According to r²SCAN, K₄CdV₅O₁₅Cl (P4, #75) has an effective mass of conduction electrons within the a–b plane of 7.5 m_e. At the r²SCAN with spin–orbit coupling level, Na₂Te (Fm3̄m, #225) shows a split-off energy Δso of 0.74 eV, a VB spin splitting of 0.00 meV, a VB spin-splitting coefficient α of 0.00 eV Å, a CB spin splitting of 0.00 meV and a k-linear conduction-band spin-splitting coefficient of 0.00 eV Å. At the r²SCAN+rVV10 with HSE06 band edges level, LaRh(010)/Ba₂BiSbO₆(112̄0) (remark: this method failed a lab check: a barrier's change between two metals on one substrate) shows a p-type barrier height of 1.87 eV. According to r²SCAN, CeCuGa₃ (I4mm, #107) has an EFG tensor eigenvalue Vzz for Cu of -0.51 ×10²¹ V/m², a quadrupole asymmetry parameter for copper of 0.29, a Cu quadrupolar coupling constant CQ (absolute value) of 2.72 MHz and a highest ν_NQR(Cu) of 1.38 MHz. According to r²SCAN, AlVO₄ (C2/m, #12) has a V quadrupolar coupling constant CQ (absolute value) of 3.01 MHz and a highest ν_NQR(V) of 0.626 MHz. According to r²SCAN, Ca₂MgRh₄Sb₃ (P4̄m2, #115) has a volume-normalised absorption cross-section of a small spherical particle in water over 400–700 nm of 25 μm²/μm³ and a volume-normalised absorption cross-section of a small spherical particle in water over 700–1350 nm of 6.0 μm²/μm³. According to r²SCAN, CaHoCuSe₂S (Cmcm, #63) has a formation energy from the elements of -1.80 eV atom⁻¹. At the r²SCAN+rVV10 level, the Os(101̄0)–GeSe monolayer interface (remark: the sheet didn't stay whole) shows an unrelaxed separation energy per unit area of 3.590 J/m^2, a WF of the contact of 5.178 eV and a vacuum level shift on adding the 2D layer of -0.559 eV. According to r²SCAN+rVV10, C₂₂H₂₄CdCl₂N₈O₂S₂ (P1̄, #2) has an average QTAIM atomic volume of Cd of 15.1 Å³, an average QTAIM atomic volume of C of 9.4 Å³, an average QTAIM atomic volume of O of 14.7 Å³, an average QTAIM atomic volume of N of 12.8 Å³, an average QTAIM atomic volume of H of 6.1 Å³ and an average QTAIM atomic volume of S of 22.5 Å³. At the r²SCAN level, Ir₃PtGa₄ (P4/mmm, #123) shows an imaginary part of the interband dielectric function at 3 eV of 12 and an imaginary part of the interband dielectric function at 5 eV of 7.5. At the r²SCAN level, Sr₂GeF₈ (C2/m, #12) shows an n-type DOS effective mass of 0.69 m_e, a CB effective density of states at 300 K of 1.4e+19 per cm³, an energy separation to the next conduction band of 3.23 eV, a hole effective mass mh* of 3.5 m_e, a m*_DOS,h of 12 m_e and a hole effective density of states (Nv) at 300 K of 1e+21 per cm³. At the r²SCAN with HSE06 band edges level, the HfO₂–largely disordered LuPt interface (remark: a learned potential made the glass; doubtful) shows a p-type barrier height of 4.371 eV. At the r²SCAN level, MnNiP₂ (Pmn2₁, #31) shows a g(EF) of 0.47 per eV per atom. At the GGA-PBEsol level, Sc₃SbO₃ (C2/m, #12) shows a volume per atom of 15.0 Å3/atom. According to r²SCAN, Pt₄AuZn₅ (P4/mmm, #123) has a bandwidth of hyperbolic dispersion of 0.00 eV and an absorptive part ε2 of the interband dielectric function averaged from 800 to 2500 nm of 24. At the r²SCAN+rVV10 level, Sb11S18 (P1) shows a formation energy from the elements of -0.22 eV atom⁻¹. According to r²SCAN+U, MgFe3(P2O7)2 (P21/c) has an E_hull of 48 meV/atom and a mass density of 3.74 g/cm3. At the HSE level, TaOsZnAl (F-43m) shows a computed electronic band gap of 0.64 eV. At the r²SCAN+U level, NiGeSbO₆ (P3̄1c, #163) shows a magnitude of the spin contribution to the nickel magnetic moment in the presence of SOC of 1.77 μ_B. According to GGA-PBEsol, LuYO3 (P21/m) has a B0 of 82 GPa. At the r²SCAN level, GdPtSn (P6̄2m, #189) shows a spontaneous magnetization of 1.27 T and a spin polarization at the Fermi level of 6 %. At the r²SCAN+rVV10 level, CaLa₃Te₄ (Cmmm, #65) shows a B0 of 56 GPa. At the r²SCAN+rVV10 level, Im-3m Fe(110) on Fm-3m Rh(111), fit 2 shows a work of separation W_sep of 5.54 J/m^2, a shortest interfacial contact distance of 2.48 Å and a V_CPD of -0.115 eV. According to LDA, Bi₂SSe₂ (R3m, #160) (remark: doubtful) has a reciprocal of the direction-averaged inverse hole effective mass of 1.303 m_e.